Computed values

crystal  symmetry  method  result
BaMg6Zn2  P4/mmm  r²SCAN  Ba-5d N(EF) per eV per Ba atom 1.19; Zn-3d N(EF) per eV per Zn atom 0.006
cubic FeNiRhGa  F-43m, no. 216  r²SCAN  Fe-3d N(EF) per eV per Fe atom 1.22; Ni-3d N(EF) per eV per Ni atom 1.37; Rh-4d N(EF) per eV per Rh atom 0.72; Ga-4s N(EF) per eV per Ga atom 0.040; Ga-4p N(EF) per eV per Ga atom 0.34